Task: estimate the r2SCAN result for the (101) face of Hg2P4SiSn [I-4] (terminated by a half layer of P over Hg, P and Sn, from the bulk band edges).
Answer: CBM depth below vacuum 4.09 eV

Q: What does r2SCAN give for the (010) surface of InAl3As3Sb [Cm] (8.3 Å film)?
A: The CBM depth below vacuum is 4.01 eV.

Q: What does r2SCAN give for the (100) face of As3Ca5FO12 [P-1] (terminated by a half layer of Ca over 2 O, O and Ca3As3O4F, from the bulk band edges)?
A: The CBM depth below vacuum is 1.42 eV.

Task: estimate the r2SCAN result for the (10-10) surface of 4H-SiC [P63mc] (ending in SiC over Si2C2, from the bulk band edges).
Answer: CBM depth below vacuum 3.28 eV
In the lab, SiC (4H, P63mc) shows a surface electron affinity of 3.17 eV.

Task: estimate the HSE06+D3(BJ) result for an atomically thin sheet of MgO8Sn7 [Amm2] (1-layer) (remark: doubtful).
Answer: CBM depth below vacuum 2.09 eV

Task: estimate the HSE06 result for the (001) face of CrN3Sr2 [P-1] (terminated by N over Sr, from the bulk band edges).
Answer: CBM depth below vacuum 1.96 eV

Q: What does HSE06 give for the (10-1) face of Ni3O16P4Sn [Pm] (terminated by a half layer of O over NiO, from the bulk band edges)?
A: The CBM depth below vacuum is 7.48 eV.

Task: estimate the HSE06 result for the (110) face of chalcopyrite AsGa2Sb (t_film = 4.2 Å).
Answer: CBM depth below vacuum 3.54 eV